Calculated properties

PBEsol predicts that ScTiAuGa in P4mm has a C13 of 106.4 GPa, a C33 of 170.8 GPa, a C44 of 82.76 GPa, an isotropically averaged Drude plasma energy of 3.911 eV, an ab-plane unscreened plasma frequency of 4.222 eV and a ħω_p,c of 3.198 eV. r2SCAN+rVV10 with HSE06 band edges gives Pm-3m Ca3PN(110) on Fm-3m CaF2(110) an E_v(Ca₃PN) - E_v(CaF₂) of 6.94 eV and an E_c(Ca₃PN) - E_c(CaF₂) of -0.94 eV. r²SCAN gives ZrCo₃B in Pm-3m a d(log moment)/d(log volume) of 4.58 and a bulk modulus (K) of 185 GPa. MACE-MPA-0 (machine-learned potential) predicts that Pb₃Ge₂HgTe₆ in C2/m has a lowest zone-center optical phonon frequency (negative if imaginary) of -31.56 cm^-1.